We ran r2SCAN+rVV10 on ScI3 (R-3) and found that its unit cell volume (hexagonal axes, Z = 6) is 909.1 Å³.
We ran MACE-MPA-0 (machine-learned potential) on Cs4AcY3Te8 (cesium actinium yttrium telluride) (C2/m, no. 12) and found that its conventional cell volume (32 atoms) is 1339 Å³.